Calculated properties

Formula, Symmetry, Theory, Convex hull distance ΔE_hull [meV atom⁻¹], Atomisation energy per atom [eV/atom], D_calc [g cm⁻³]
ZnScInSe3, "Cmcm, no. 63", r2SCAN+rVV10, 64, 3.92, 5.31